[at 1064 nm, r²SCAN carried to HSE06's gap by Miller's rule] β-Na2ThF6: max. d_SHG (all polarizations parallel, λ = 1064 nm) = 0.27 pm/V, orientationally averaged second-order non-linear coefficient d for a 1064 nm pump = 0.19 pm/V, nonlinear optical figure of merit d²/n³ for phase matching at 1064 nm = 0.017 pm²/V², effective nonlinear optical coefficient at 1064 nm maximized over phase-matching directions = 0.23 pm/V